Simulation summary

According to Tersoff (force field), Ge1 Si1 (space group No. 15) has a cell volume V (16 atoms) of 340.4 Å³ and a volume per atom of 21.27 Å³.
At the PBEsol level, Ge1 Mg2 O6 Si1 (space group No. 12) shows a volume of the unit cell of 173.5 Å³ and a number of atoms in the cell of 20.
At the r²SCAN level, Al2 Mo1 Si2 Ti1 (space group No. 5) shows a unit cell volume (12 atoms) of 174.8 Å³.
According to r²SCAN, Cu1 Na2 P1 (space group No. 63) has a unit cell volume of 310.2 Å³ and a number of formula units Z of 4.
At the r2SCAN+U+rVV10 level, F5 H3 Mn1 (space group No. 5) shows a unit-cell volume of 202.7 Å³ and a number of formula units Z of 2.
According to PBEsol, Sn1 Ti1 Zr1 (space group No. 189) has a unit-cell volume (Z = 3) of 182.6 Å³.
According to r2SCAN+U, Al2 O9 V4 (space group No. 15) has a volume of the conventional unit cell (Z = 4) of 576.6 Å³ and a volume per atom of 9.610 Å³.
According to PBE, Co3 Fe1 (space group No. 12) has a volume of the unit cell of 89.14 Å³ and a number of formula units Z of 2.